First-principles data

1. wurtzite CdSe in P63mc: r²SCAN volume of the unit cell (Z = 2) 115.5 Å³
2. kotulskite (PdTe) in P63/mmc: PET-OMat-S (machine-learned potential) conventional cell volume 88.17 Å³, number of formula units Z 2
3. NaLiSc2S4 in P3m1: PET-OMAD-S (machine-learned potential) volume of the unit cell 299.4 Å³, number of formula units Z 2
4. SrRhGa in P4/nmm: r2SCAN+rVV10 volume of the conventional unit cell (6 atoms) 140.5 Å³
5. SnSe3 in Pnma: r2SCAN+rVV10 conventional cell volume (16 atoms) 454.2 Å³
6. B2 TiCo: GGA-PBE unit-cell volume 26.49 Å³, number of atoms in the cell 2
7. CoAg2Sn4 in C2/m: optB88-vdW cell volume V (Z = 2) 311.5 Å³
8. Cd3Hg2SeTe4 in R3m: Stillinger-Weber (force field) volume of the conventional unit cell (hexagonal axes) 976.3 Å³, number of formula units Z 3
9. Ru in R-3m: GFN1-xTB (tight binding) volume of the conventional unit cell (hexagonal axes, 9 atoms) 126.8 Å³
10. RbNiSbF6 in P3: r2SCAN+U unit cell volume (9 atoms) 153.7 Å³
11. Zr2AuAl3 in R-3m: r²SCAN unit cell volume (hexagonal axes) 317.5 Å³, number of atoms in the cell 18, volume per atom 17.64 Å³
12. Ca2SbS in R-3m: r2SCAN+rVV10 cell volume V (hexagonal axes) 320.5 Å³, number of formula units Z 3, volume per atom 26.71 Å³
13. MgZrBi in P4/nmm: HSE06 unit cell volume (Z = 2) 145.2 Å³
14. AgPdO2 in C2/m: r²SCAN cell volume V 217.4 Å³, number of formula units Z 4
15. CaMgIn2O5 in Cmcm: r²SCAN conventional cell volume (36 atoms) 432.7 Å³
16. Au2AgSn in P4/mmm: r²SCAN unit-cell volume 77.38 Å³, number of atoms in the cell 4, volume per atom 19.34 Å³